DFT results

## monoclinic PtGeSb [P21/c]
DFT (r2SCAN) results
Ge-site field-gradient asymmetry parameter: 1
EFG tensor eigenvalue Vzz for Sb: 8.51 ×10²¹ V/m²
Sb-site field-gradient asymmetry parameter: 0.78
Sb quadrupolar coupling magnitude: 112 MHz
Sb NQR frequency ν_NQR (highest line): 30.6 MHz

## tetragonal Ag2Au4Sb [I4/mmm]
DFT (r2SCAN) results
Ag-site field-gradient asymmetry parameter: 0.00
EFG tensor eigenvalue Vzz for Sb: 12.7 ×10²¹ V/m²
Sb-site field-gradient asymmetry parameter: 0.00
Sb quadrupolar coupling magnitude: 166 MHz
Sb NQR frequency ν_NQR (highest line): 49.8 MHz

## tetragonal Pt5SiSb [P4/mmm]
DFT (r2SCAN) results
Si-site field-gradient asymmetry parameter: 0.00
EFG tensor eigenvalue Vzz for Sb: 8.31 ×10²¹ V/m²
Sb-site field-gradient asymmetry parameter: 0.00
Sb quadrupolar coupling magnitude: 109 MHz
Sb NQR frequency ν_NQR (highest line): 32.7 MHz

## BaLa2O4 [Fd-3m]
DFT (r2SCAN) results
O-site field-gradient asymmetry parameter: 0.00
O quadrupolar coupling magnitude: 0.367 MHz
O NQR frequency ν_NQR (highest line): 0.110 MHz

## tetragonal NbPdAuZn [P4mm]
DFT (r2SCAN) results
Nb-site field-gradient asymmetry parameter: 0.00
EFG tensor eigenvalue Vzz for Pd: 2.63 ×10²¹ V/m²
Pd-site field-gradient asymmetry parameter: 0.00

## rhombohedral HfZrAuC [R3m]
DFT (r2SCAN) results
C-site field-gradient asymmetry parameter: 0.00

## rhombohedral ordered YAs0.5P0.5 [R-3m]
DFT (r2SCAN) results
P-site field-gradient asymmetry parameter: 0.00

## cubic Ba2ZnNpO6 [Fm-3m]
r²SCAN+U results
O-site field-gradient asymmetry parameter: 0.00
O quadrupolar coupling magnitude: 2.40 MHz
O NQR frequency ν_NQR (highest line): 0.721 MHz

## tetragonal La2IrGa8 [P4/mmm]
DFT (r2SCAN) results
La-site field-gradient asymmetry parameter: 0.00

## orthorhombic LaRhIr2B2 [Cmmm]
DFT (r2SCAN) results
B-site field-gradient asymmetry parameter: 0.57

## trigonal CaLaN [P3m1]
r²SCAN+rVV10 results
Ca-site field-gradient asymmetry parameter: 0.00
La-site field-gradient asymmetry parameter: 0.00

## CrGeIrO6 [P42nm]
r²SCAN+U results
Cr-site field-gradient asymmetry parameter: 0.98
Cr quadrupolar coupling magnitude: 7.03 MHz
Cr NQR frequency ν_NQR (highest line): 4.03 MHz
EFG tensor eigenvalue Vzz for Ge: 3.00 ×10²¹ V/m²
Ge-site field-gradient asymmetry parameter: 0.49

## HfPt2Zn [Pmmn]
DFT (r2SCAN) results
Hf-site field-gradient asymmetry parameter: 0.32
EFG tensor eigenvalue Vzz for Zn: 1.43 ×10²¹ V/m²
Zn-site field-gradient asymmetry parameter: 0.77

## tetragonal HfNiAu [I4mm]
DFT (r2SCAN) results
Hf-site field-gradient asymmetry parameter: 0.00
EFG tensor eigenvalue Vzz for Ni: -3.37 ×10²¹ V/m²
Ni-site field-gradient asymmetry parameter: 0.00